DFT results

Ba4NiO5 (P4/nmm)
functional: r2SCAN+U
calculated energy band gap: 1.72 eV